At the GGA-PBEsol level, Au<sub>2</sub>Ag<sub>8</sub>InSn in No. 8 shows a volume of the unit cell (Z = 2) of 422.9 Å³. At the r²SCAN level, CaY3 in P4/mmm shows a volume of the unit cell of 142.0 Å³ and a number of atoms in the cell of 4. At the DFT-LDA level, cubic zirconium mononitride shows a volume of the unit cell of 93.28 Å³ and a number of atoms in the cell of 8. According to r²SCAN, KSi<sub>2</sub>O<sub>4</sub>(OH) (potassium hydrogen disilicate) in No. 12 has a volume of the unit cell (72 atoms) of 987.8 Å³ and a volume per atom of 13.72 Å³. According to r²SCAN, BaEu<sub>2</sub>TiO<sub>5</sub> in No. 71 has a volume of the unit cell (18 atoms) of 265.9 Å³. At the r²SCAN level, Cs<sub>2</sub>Co<sub>3</sub>FeTe<sub>4</sub> in No. 1 shows a volume of the unit cell (10 atoms) of 286.4 Å³. According to r²SCAN, ordered ZnS<sub>0.5</sub>Se<sub>0.5</sub> in No. 156 has a volume of the unit cell of 253.5 Å³, a number of atoms in the cell of 12 and a volume per atom of 21.12 Å³. At the r²SCAN level, Zr<sub>4</sub>VN in No. 15 shows a volume of the unit cell (24 atoms) of 447.6 Å³. According to MACE-MPA-0 (machine-learned potential), Na<sub>2</sub>AuCuTe<sub>2</sub> in No. 187 has a volume of the unit cell (6 atoms) of 161.5 Å³. At the GGA-PBEsol level, Ge<sub>3</sub>SnTe<sub>4</sub> in No. 121 shows a volume of the unit cell of 461.9 Å³, a number of formula units Z of 2 and a volume per atom of 28.87 Å³. At the r²SCAN level, Lu<sub>16</sub>V<sub>15</sub>O<sub>60</sub>(PO<sub>4</sub>) in No. 119 shows a volume of the unit cell (Z = 2) of 2433 Å³. According to GGA-PBEsol, cubic K2SnBr6 in Fm-3m has a volume of the unit cell of 1164 Å³ and a number of formula units Z of 4. At the DFT-LDA level, FeZnO2 in P4mm (remark: doubtful) shows a volume of the unit cell of 37.91 Å³ and a number of atoms in the cell of 4. At the r2SCAN+rVV10 level, ordered CdTe<sub>0.25</sub>S<sub>0.75</sub> in No. 160 shows a volume of the unit cell (hexagonal axes, 24 atoms) of 653.0 Å³. According to r²SCAN, RbNbO<sub>3</sub> (rubidium niobate) in No. 160 has a volume of the unit cell (hexagonal axes) of 206.0 Å³ and a number of atoms in the cell of 15. At the HSEsol level, Cs5P5Se12 in P-4 shows a volume of the unit cell of 1463 Å³ and a number of atoms in the cell of 44.